DFT results

Formula & Space group & Functional & Remark & Result \\
\hline
ZnHgCdSnS$_4$ & #6 & evGW@r²SCAN & - & theoretical bandgap 2.68 eV \\
PbCaC$_4$N$_4$S$_4$ & #5 & r²SCAN+SOC & - & formation energy from the elements -0.25 eV/atom \\
Rb$_2$TeSe$_4$ & #12 & r²SCAN+rVV10 & - & V$_{zz}$ at the Rb nucleus -2.42 ×10²¹ V/m²; η$_Q$(Rb) 0.47; Rb quadrupolar coupling magnitude 7.81 MHz; highest pure quadrupole resonance frequency of rubidium 4.04 MHz; V$_{zz}$ at the Te nucleus -104 ×10²¹ V/m²; η$_Q$(Te) 0.05 \\
CdMgCaCl$_6$ & #163 & r²SCAN+rVV10 & - & Cl quadrupolar coupling magnitude 15.6 MHz; highest pure quadrupole resonance frequency of chlorine 7.96 MHz \\
Y$_4$Si$_2$C & #12 & r²SCAN & - & electronic DOS at the Fermi energy 0.35 per eV per atom \\
Ir$_6$Cs$_3$Ge$_5$Si & #44 & r²SCAN & - & incompressibility 45 GPa \\
TeS$_2$ & #164 & r²SCAN-L & doubtful: it includes the strain energy of another functional's geometry & formation energy from the elements 0.09 eV/atom \\
AuCu3-type Pb$_3$Pu & - & r²SCAN & - & bare plasma frequency ω$_{pl}$ 3.80 eV; v$_F$,rms 3.52 ×10⁵ m/s; λ × ρ$_0$ 14.6 ×10⁻¹⁶ Ω m² \\